At the r2SCAN with HSE06 band edges level, a vacant Sr site in orthorhombic SrZnO2 (No. 62) (Δμ at the growth limit of lowest defect ΔHf) shows a ΔHf (EF = E_VBM + Eg/2) of 1.35 eV.